Simulation summary

Q: What does r²SCAN+rVV10 give for monoclinic BiSnBa2As (P21/m) (remark: elastically unstable)?
A: The elastic constant (C11) is 32.9 GPa, the elastic constant (C12) is 20.4 GPa, the elastic constant (C13) is 21.9 GPa, the elastic constant (C22) is 45.1 GPa, the elastic constant (C23) is 21.2 GPa and the elastic constant (C33) is 33.1 GPa.

Task: estimate the r2SCAN meta-GGA result for tetragonal Ni9NbAs2 (P4/mmm).
Answer: elastic constant (C11) 295 GPa, elastic constant (C12) 163 GPa, elastic constant (C13) 157 GPa, elastic constant (C33) 277 GPa, elastic constant (C44) 79.5 GPa and elastic constant (C66) 98.3 GPa

Task: estimate the r2SCAN meta-GGA result for monoclinic potassium tetrafluoropalladate(II) (K2PdF4) (C2/m).
Answer: elastic constant (C11) 43.8 GPa, elastic constant (C12) 15.8 GPa, elastic constant (C13) 24.3 GPa, elastic constant (C22) 74.1 GPa, elastic constant (C23) 30.5 GPa and elastic constant (C33) 44.9 GPa

Q: What does r²SCAN+rVV10 give for monoclinic HgAg2SiSe3S (Cm)?
A: The elastic constant (C11) is 61.3 GPa, the elastic constant (C12) is 38.5 GPa, the elastic constant (C13) is 46.5 GPa, the elastic constant (C22) is 61.5 GPa, the elastic constant (C23) is 33.5 GPa and the elastic constant (C33) is 55.2 GPa.

Q: What does r2SCAN meta-GGA give for cubic RuMnNbGe (F-43m)?
A: The elastic constant (C11) is 403 GPa, the elastic constant (C12) is 169 GPa and the elastic constant (C44) is 107 GPa.

Task: estimate the r2SCAN meta-GGA result for tetragonal In9Sc2Ca (P4/mmm).
Answer: elastic constant (C11) 86.4 GPa, elastic constant (C12) 41.6 GPa, elastic constant (C13) 38.1 GPa, elastic constant (C33) 84.5 GPa, elastic constant (C44) 25.8 GPa and elastic constant (C66) 26.8 GPa

Q: What does r2SCAN meta-GGA give for monoclinic Al4Ag2Y3 (C2/m)?
A: The elastic constant (C44) is 57.6 GPa, the elastic constant (C55) is 42.9 GPa, the elastic constant (C66) is 57.1 GPa, the elastic constant (C15) is -12.3 GPa, the elastic constant (C25) is 0.7 GPa and the elastic constant (C35) is -15.8 GPa.

Task: estimate the r2SCAN meta-GGA result for monoclinic CaScO5As (C2/c) (remark: elastically unstable).
Answer: elastic constant (C44) 27.0 GPa, elastic constant (C55) 64.5 GPa, elastic constant (C66) 20.1 GPa, elastic constant (C15) 25.6 GPa, elastic constant (C25) 1.4 GPa and elastic constant (C35) -16.1 GPa

Q: What does r2SCAN meta-GGA give for tetragonal InAu4Mg5 (P4/mmm)?
A: The elastic constant (C11) is 99.5 GPa, the elastic constant (C12) is 64.6 GPa, the elastic constant (C13) is 64.8 GPa, the elastic constant (C33) is 85.8 GPa, the elastic constant (C44) is 34.1 GPa and the elastic constant (C66) is 49.1 GPa.

Q: What does r²SCAN+rVV10 give for monoclinic BiSbTe3 (P21/m)?
A: The elastic constant (C11) is 37.1 GPa, the elastic constant (C12) is 15.5 GPa, the elastic constant (C13) is 18.6 GPa, the elastic constant (C22) is 58.7 GPa, the elastic constant (C23) is 18.5 GPa and the elastic constant (C33) is 43.3 GPa.

Task: estimate the r²SCAN+U result for orthorhombic VGaO3 (Pnma).
Answer: elastic constant (C44) 101 GPa, elastic constant (C55) 98.8 GPa and elastic constant (C66) 64.3 GPa

Q: What does r²SCAN+rVV10 give for monoclinic C4H16In2N2S7Sb2 (C2/c)?
A: The elastic constant (C11) is 28.0 GPa, the elastic constant (C12) is 7.9 GPa, the elastic constant (C13) is 9.7 GPa, the elastic constant (C22) is 47.9 GPa, the elastic constant (C23) is 7.9 GPa and the elastic constant (C33) is 23.0 GPa.